When Ba8AuZn2 [C2/m] is calculated with r2SCAN, the calculated fundamental gap including spin–orbit effects is 0.00 eV.

When CuMg<sub>30</sub>AlO<sub>32</sub> [P4/mmm] is calculated with HSE06, the calculated fundamental gap including spin–orbit effects is 3.41 eV.

When SnGe<sub>3</sub> [P-4m2] is calculated with HSE06, the calculated fundamental gap including spin–orbit effects is 0.00 eV.

When CsRhPuS<sub>3</sub> [P2<sub>1</sub>/m] is calculated with r²SCAN+rVV10, the calculated fundamental gap including spin–orbit effects is 0.00 eV.

We ran HSE06 on Ca<sub>5</sub>La<sub>6</sub>PdGa<sub>18</sub>O<sub>6</sub>S<sub>36</sub> [P1] and found that its calculated fundamental gap including spin–orbit effects is 2.29 eV, its ρ is 3.81 g cm⁻³ and its ΔE vs. competing phases is 22 meV/atom.

When NbV<sub>2</sub>Sb [Ama2] is calculated with r2SCAN, the calculated fundamental gap including spin–orbit effects is 0.00 eV.

When Sb3TeSe6 [P21/m] is calculated with HSE06, the calculated fundamental gap including spin–orbit effects is 0.00 eV.

We ran r²SCAN+rVV10 on Ca<sub>3</sub>PtSn<sub>3</sub>Bi<sub>2</sub> [P-62m] and found that its calculated fundamental gap including spin–orbit effects is 0.00 eV.

When TaCrZn [R-3m] is calculated with r2SCAN, the calculated fundamental gap including spin–orbit effects is 0.00 eV.

We ran r²SCAN+rVV10 on Sn<sub>3</sub>AsSe<sub>2</sub> [C2/c] and found that its calculated fundamental gap including spin–orbit effects is 0.00 eV.

We ran r2SCAN on HfZrCo<sub>2</sub>Zn [Imm2] and found that its calculated fundamental gap including spin–orbit effects is 0.00 eV.

We ran HSE06 on a randomly mixed alloy of Hf<sub>0.375</sub>Zr<sub>0.625</sub>O<sub>2</sub> [Pbca] and found that its calculated fundamental gap including spin–orbit effects is 5.52 eV, its calculated smallest direct band-gap energy E<sub>g</sub>,dir is 5.70 eV and its calculated bandgap bowing coefficient b is 0.33 eV.